First-principles data

crystal; symmetry; system; functional; remark; result; experiment
Mn2Rh3Zn; Cmmm, #65; -; DFT (r2SCAN); -; "minimum rhodium–zinc bond distance d_min 2.59 Å; minimum manganese–rhodium bond distance d_min 2.61 Å"; -
orthorhombic germanium(II) sulfide; -; nitrogen substituting for sulfur; r2SCAN+rVV10 with HSE06 band edges; -; spectral width of the emission at T = 300 K (e⁻ capture, initial q = 0) 0.26 eV; -
La2IrSn; P21/m; -; DFT (r2SCAN); -; "tin 5s occupation number per atom 1.4; occupied Sn 5s band centre relative to EF -7.25 eV; tin 5p occupation number per atom 2.8; occupied Sn 5p band centre relative to EF -1.99 eV"; -
CaV4O8; Cm, #8; -; r2SCAN+U; -; "minimum vanadium–oxygen bond distance d_min 1.80 Å; minimum calcium–oxygen bond distance d_min 2.33 Å"; -
Zr3S2; P63/mmc; (20-23) surface; DFT (r2SCAN); -; surface energy σ 1.77 J/m²; -
Pd6ZnAs; P4/mmm; -; DFT (r2SCAN); -; "arsenic 4p occupation number per atom 3.2; occupied As 4p band centre relative to EF -4.90 eV"; -
Li2NpTe3; C2/m, #12; -; r2SCAN+rVV10 shifted to the HSE06 gap; -; "n at 589 nm along the indicatrix axis 16° from the crystallographic c axis 2.73; refractive index at 589 nm in a direction 36° from the a axis 3.00; real part of the refractive index for E ∥ b at 589 nm 3.10"; -
CeMg2Si2-type BaPd2As2; -; -; DFT (r2SCAN); -; "elastic shear modulus 29 GPa; E 76 GPa"; -
P63/mmc Nb2AlC(0001) on P63mc AlN(0001)A; -; -; r2SCAN+rVV10 with HSE06 band edges; this method failed a lab check: a barrier's change between two metals on one substrate; "Schottky barrier to the conduction band 2.54 eV; Schottky barrier to the valence band 3.11 eV"; -
PuCoC2; Amm2, #38; -; DFT (r2SCAN); -; N(EF) with SOC 0.70 per eV per atom; -
PdAu2Al4; R-3m, #166; -; hybrid DFT (HSE06); -; density of states N(E) averaged over approximately EF ± 0.2 eV 0.306 states/eV per atom; -
Ti3Ta; Pmm2, #25; -; DFT (r2SCAN); -; theoretical band-gap energy 0.00 eV; Ti3Ta (phase not stated): band gap 0 eV (a metal, no gap)